Computed values

When a randomly substituted solid solution of CuW0.25Mo0.75O4 [P-1] is calculated with r²SCAN, the E_mix is 0.2 meV per atom, the enthalpic interaction parameter is 0.007 eV per shared site, the net magnetic spin moment μ_spin is 0.00 μB/atom, the volumetric mass density is 6.10 g cm⁻³ and the volume in excess of the Vegard's law prediction is 0.0 %.

When Fe3 Mn1 O5 [Cmcm] (temperature: 300 K) is calculated with r2SCAN+U, the median MFP of heat-carrying phonons is 16 nm, the thermal-conductivity-weighted median phonon group velocity is 3.3 km/s and the median lifetime of heat-carrying phonons is 4.0 ps.